Calculations on Al<sub>2</sub>As<sub>3</sub>Ga (P3m1, #156) with PET-OMat-S+D3(BJ) (machine-learned potential) yield a cell volume V of 273.9 Å³ and a number of atoms in the cell of 12. Calculations on In2SnSe (I-42d) with BEEF-vdW yield a volume of the conventional unit cell of 571.4 Å³ and a number of formula units Z of 4.